{"formula": "MnVO4", "sg": "#74", "xc": "r2SCAN+U", "largest atomic moment [μB]": 3.28, "magnetisation [T]": 0.00, "lead of parallel spins over the best other order [meV per magnetic atom]": -36}
{"formula": "Pd7InSe2", "sg": "#139", "xc": "DFT (r2SCAN)", "states at the Fermi level [per eV per atom]": 0.57}